CaMg2Ag4Zn (R-3m) by r2SCAN meta-GGA -> reflectivity at 450 nm 69 %, reflectivity at 550 nm 70 %, reflectivity at 633 nm 80 %, reflectivity at 650 nm 80 %
intermetallic Y₃RuPt₂ (P4/mmm) by r2SCAN meta-GGA -> reflectivity at 450 nm 43 %, reflectivity at 550 nm 52 %, reflectivity at 633 nm 62 %, reflectivity at 650 nm 62 %
Sr5SnGe2 (I4/mcm) by r2SCAN meta-GGA -> reflectivity at 450 nm 51 %, reflectivity at 550 nm 47 %, reflectivity at 633 nm 43 %, reflectivity at 650 nm 42 %
intermetallic FeCo₅In₄ (P4/mmm) by r2SCAN meta-GGA -> reflectivity at 450 nm 48 %, reflectivity at 550 nm 54 %, reflectivity at 633 nm 50 %, reflectivity at 650 nm 50 %